Calculated properties

Within r2SCAN, Ni14NbTi (P4/mmm) is found to have an enthalpy of formation of -0.15 eV atom⁻¹.
Cu4SiP8 (I41/a) (at 300 K) was studied in r2SCAN, where its cubic anharmonic force as a percentage of the harmonic force at classical thermal displacements equals 18, its 100 × τ_4ph⁻¹/τ_total⁻¹ for heat-carrying modes equals 19 and its percentage of lattice thermal conductivity from wave-like tunnelling equals 23.
Cu4Ca3 (Cmcm) was studied in r2SCAN, where its optical reflectivity R at 450 nm equals 55 %, its optical reflectivity R at 550 nm equals 69 %, its optical reflectivity R at 633 nm equals 72 % and its optical reflectivity R at 650 nm equals 73 %.
Within r²SCAN+U, TiAlO3 (P1) is found to have a vibrational free energy F_vib at T = 50 K of 80 meV/atom, a vibrational free energy F_vib at T = 100 K of 80 meV/atom, a vibrational free energy F_vib at T = 200 K of 75 meV/atom, a vibrational free energy F_vib at T = 298 K of 65 meV/atom, a vibrational free energy F_vib at T = 600 K of 0.0 meV/atom and a vibrational free energy F_vib at T = 1000 K of -141 meV/atom.
NbAg2KSe4 (Ama2) was studied in r²SCAN + spin-orbit coupling, where its VB spin splitting equals 5 meV, its spin-splitting coefficient αVB equals 0.15 eV Å and its spin-splitting energy ΔE (CB) equals 1 meV.
Ag5IrSc6 (Immm) was studied in r2SCAN, where its elastic stiffness C44 equals 45.7 GPa, its elastic stiffness C55 equals 23.3 GPa and its elastic stiffness C66 equals 44.0 GPa.
Within r²SCAN+U, MnNiEu2O6 (P21/c) is found to have an effective DOS Nv (T = 300 K) of 3.1e+19 cm⁻³, a ΔE to next VB (same spin) of 0.00 eV and a separation of the valence-band edges of the two spin channels of 0.62 eV.
Within r2SCAN, Pt3Pd2V3 (Immm) is found to have an average V Bader charge of 1.23 e, an average Pd Bader charge of -0.36 e and an average Pt Bader charge of -0.99 e.
Within r²SCAN+rVV10, CrBiTe2 (R-3m) is found to have a Bi-site Vzz of 59.6 ×10²¹ V/m², an EFG asymmetry (Bi) of 0.00, an absolute value of eQV_zz/h at the bismuth nucleus of 608 MHz, a highest-frequency Bi NQR line of 101 MHz, a Cr-site Vzz of 0.87 ×10²¹ V/m² and an EFG asymmetry (Cr) of 0.00.
Within r2SCAN, Ga5Rh6Si (Immm) is found to have a mean Bader basin volume V_Bader of Rh of 16.1 Å³, a mean Bader basin volume V_Bader of Ga of 10.9 Å³ and a mean Bader basin volume V_Bader of Si of 10.3 Å³.
SnGa2MgN4 (I-42m) was studied in PBEsol (remark: doubtful), where its mean electronic dielectric constant ε∞ equals 6.400, its orientation-averaged phonon thermal conductivity at room temperature equals 60.96 W/(m·K), its lattice thermal conductivity κ⊥ (normal to c) at room temperature equals 59.91 W/(m·K), its lattice thermal conductivity κL along c at room temperature equals 63.06 W/(m·K), its direction-averaged lattice contribution to the thermal conductivity at room temperature with every element isotopically pure equals 67.69 W/(m·K) and its direction-averaged n(0) equals 2.530.
Within r2SCAN, ZrFe2Cu (R3m) (remark: the magnetic order is undecided) is found to have a magnetic moment of 0.98 μ_B/atom.
Within r2SCAN, Cu7KS4 (P1) is found to have an energy above the convex hull of 27 meV/atom, a cohesive energy (E_coh) of 3.71 eV atom⁻¹ and a density ρ of 5.21 g/cc.
Within DD-RSH-CAM, PtKO6I (P312) is found to have a calculated min. direct gap of 5.861 eV.
Within B3LYP, zinc-blende MgS (on the r2SCAN structure) is found to have a calculated minimum direct band gap of 4.99 eV.
Within LDA+U, VNbO4 (I-4m2) is found to have a magnetic moment of 0.33 μ_B/atom.
Within MACE-MPA-0 (machine-learned potential), CaAl2C2 (P-3m1) (-1.2% biaxial strain in the (0001) plane) is found to have a cell volume per atom of 12.8 Å³/atom.
škáchaite (CaCoC2O6) (at 600 K) was studied in r²SCAN+U, where its median free path of the heat carriers equals 7.8 nm, its median group speed of heat-conducting phonon modes equals 3.5 km/s and its τ_median of heat-conducting phonons equals 1.9 ps.
A vacant oxygen site in AlGaO3 (Pna21) (site 4a at 0.15 0.83 0.82, in the growth that favours it most) was studied in r²SCAN with HSE06 band edges (remark: further charges may be stable), where its defect formation energy ΔHD,q (q = +2, EF = EV) equals -4.39 eV, its defect formation energy ΔHD,q (q = +1, EF = EV) equals -0.32 eV and its defect formation energy ΔHD,q (q = 0, EF = EV) equals 3.88 eV.
RaOsF6 (R-3m) was studied in r2SCAN, where its n-type DOS effective mass equals 16 m0, its conduction-band effective DOS at room temperature equals 1.6e+21 cm⁻³, its spacing of the two lowest conduction bands in the spin channel of the CBM equals 0.00 eV, its separation between the spin-up and spin-down conduction band minima equals 2.29 eV, its valence-band hole effective mass equals 22 m0 and its hole density-of-states effective mass equals 16 m0.
OsSr3NaO6 (R-3c) was studied in r2SCAN, where its ΔE to next VB (same spin) equals 0.00 eV.
C14H14Cl2N2O4Pt (C2/c) (at 1.5 GPa) was studied in HSE06+D3, where its calculated min. direct gap equals 3.395 eV.
GaIrRuZr (F-43m) (at 300 K) was studied in r2SCAN, where its median free path of the heat carriers equals 34 nm, its median group speed of heat-conducting phonon modes equals 2.5 km/s and its τ_median of heat-conducting phonons equals 13 ps.
Within r2SCAN, Ag3Pd4Mn (I4/mmm) is found to have a Mn-site Vzz of -0.96 ×10²¹ V/m², an EFG asymmetry (Mn) of 0.00, an absolute value of eQV_zz/h at the manganese nucleus of 7.66 MHz, a highest-frequency Mn NQR line of 2.30 MHz, a Pd-site Vzz of -2.83 ×10²¹ V/m² and an EFG asymmetry (Pd) of 0.76.
A defect pair of nitrogen at a substitutional site and sulfur at a substitutional site in diamond cubic Si was studied in HSE06, where its association energy ((N_Si–S_Si)^• from N_Si^× + S_Si^•, isolated defects minus complex) equals 2.73 eV and its association energy ((N_Si–S_Si)^× from N_Si^× + S_Si^×, isolated defects minus complex) equals 2.58 eV.
Within r2SCAN, Ni14TaSi (P4/mmm) is found to have a saturation magnetisation μ_0M_s of 0.41 T.
Within HSE06, NbGdNaKO5 (P4/nmm) is found to have a calculated energy band gap of 4.73 eV.
Nb4CuSe8 (C2/m) was studied in r²SCAN+rVV10, where its Cu 3d electron count per atom (filled states) equals 9.7, its centroid of the occupied Cu 3d PDOS (EF = 0) equals -2.59 eV, its Nb 4d electron count per atom (filled states) equals 4.1, its centroid of the occupied Nb 4d PDOS (EF = 0) equals -2.69 eV, its Se 4p electron count per atom (filled states) equals 4.4 and its centroid of the occupied Se 4p PDOS (EF = 0) equals -3.31 eV.
Within r2SCAN, Sc2TiAl (P4/mmm) is found to have a density ρ of 3.38 g/cc, a ΔE vs. competing phases of 59 meV/atom, a cohesive energy (E_coh) of 4.32 eV atom⁻¹ and a DOS at EF of 0.61 per eV per atom.
Within r2SCAN, CsNbB2O6 (Pmn21) is found to have a rigidity modulus of 27.4 GPa, an elastic modulus of 70.8 GPa, a Poisson's coefficient ν of 0.29, a density ρ of 3.86 g/cc, a bulk modulus (K) of 54.5 GPa and a universal elastic anisotropy index of 6.5.
Within r²SCAN+rVV10, MgB3F12 (P63/m) is found to have a cell volume per atom of 11.4 Å³/atom.
Within r²SCAN with HSE06 band edges, a zirconium atom occupying a scandium lattice site in Sc4C3 (I-43d) (in the growth that favours it most) (remark: further charges may be stable) is found to have a ΔHf (EF = E_VBM + Eg/2) of 0.88 eV.